DFT results

crystal & symmetry & theory & remark & result \\
\hline
LiLuO₂ & R3̄m & r2SCAN & - & magnetic moment per formula unit 0.00 μB \\
La₂CrO₆ & C2/c & r2SCAN+U & - & magnetic moment 0.00 μB/formula unit \\
NpFeB₄ & Pbam & r2SCAN & the magnetic order is undecided & net magnetic moment 4.95 μB per formula unit \\
KSbAsCl₇ & Ima2 & r2SCAN+rVV10 & - & magnetic moment 0.00 μB per formula unit \\
La₃PuO₄Cl₄ & Pmm2 & r2SCAN+U & - & total spin moment per formula unit 5.00 μB \\
SrCuMnTe₃ & P2₁/m & HISS & - & total magnetic moment 4.14 μB per formula unit \\
Cu₂ZnGeTe₄ & I4̄2m & PBEsol & - & magnetic moment 0.00 μB/formula unit \\
Y(BF₄)F₂ & I4̄ & r2SCAN & - & total magnetic moment 0.00 μB per formula unit \\